Formula	Symmetry	System	Theory	Remark	Magnetic moment [μB per atom]
Ca6TeS5	C2/m	-	HSE06	-	0.00
AgMn2Cl6	P-31m	-	r²SCAN+U	-	1.00
SrCa11	P6/mmm	-	r²SCAN	-	0.05
Cs4Mn3Cl10	I4/mmm	-	r²SCAN+U+rVV10	-	0.00
CsSn3As3	Pnma	-	HSE06	-	0.00
BaLaMn2S5	P4/mmm	at 4 GPa	PBEsol	-	0.79
GaSnTaS5	P3m1	-	r²SCAN+rVV10	-	0.00
LuY3Ti4O14	C2/c	-	r²SCAN	-	0.00
zinc diarsenide	I4122	-	HSE06	-	0.00
CoPt2Ni(11-20) surface	R-3m	6.7 Å film	vdW-DF-cx	-	0.85
YbB2O4Cl	P-1	-	r²SCAN	-	0.12
NbCrW4CN5	Pm	-	PBEsol	-	0.17
Na3Pb2NpS6	C2/m	-	r²SCAN	-	0.00
Ca2Cu3Mn3Ti2Tc6O24	P1	-	r²SCAN+U	-	0.10
MoNi4P	Cmcm	-	r²SCAN	-	0.00
cadmium telluride	P63mc	-	HSE06	-	0.00
KCo2Se2	I4/mmm	-	PBEsol	-	0.36
C8H20Cl4MoO2	P21/c	-	r²SCAN+rVV10	-	0.06
CuPdAsO6	P-31c	-	r²SCAN	-	0.22
HfCrAl4	Pmma	(001) surface, 13.1 Å film	HSE06	-	0.51
VCoAs	-	film, in (110) orientation,, about 8 Å thick (on the ordered crystal's own axes), with Fe for the outermost Co	PBEsol	-	0.14
dicalcium cuprate	Immm	-	PBEsol	in its own antiferromagnetic order	0.00
Hf2CrNi	P4/mmm	-	vdW-DF-C09	-	0.28
RbHf4N5	P63/mmc	-	r²SCAN	-	0.00
NbCo2	P63/mmc	-	r²SCAN	-	0.92
Tl2InPuBr8	P2/m	-	r²SCAN+rVV10	-	0.42
Sn3S5	Pnma	-	r²SCAN+rVV10	-	0.00
Y4CdGa3	Imm2	-	r²SCAN	-	0.12
MgBeSi2As4	I-4	-	r²SCAN	-	0.00
Sc3CuSn3	C2/m	-	r²SCAN	-	0.03
CeZn2GaAl	Imm2	-	PBEsol+SOC	-	0.12
Y2Ni16Al	R3m	-	r²SCAN	-	0.33